DFT results

- Ni8CrGe7Te8O48 (C2): r²SCAN+U volume 10.6 Å³ per atom